According to derived from r2SCAN and from the RPA on formation and cohesion (on r2SCAN's orbitals), CaNiAl2 in #63 has an absolute difference between the RPA and DFT formation energies of 0.05 eV/atom.